First-principles data

crystal & symmetry & theory & result \\
\hline
tetragonal Sr$_{2}$ZrTiO$_{6}$ & P4/mcc, No. 124 & MACE-MPA-0 (machine-learned potential) & volume of the unit cell 266.7 Å³; number of formula units Z 2 \\
La2Sc2HfZrPt4 & C222 & r2SCAN+SOC & volume of the conventional unit cell 458.9 Å³; number of formula units Z 2 \\
tetragonal MoCo$_{2}$Al$_{3}$ & P4/mmm, No. 123 & GGA-PBEsol & cell volume 74.79 Å³; number of formula units Z 1 \\
rhombohedral Sc$_{5}$N$_{4}$ & R$\bar{3}$m, No. 166 & r2SCAN+rVV10 & unit-cell volume (hexagonal axes, Z = 3) 346.7 Å³; volume per atom 12.84 Å³ \\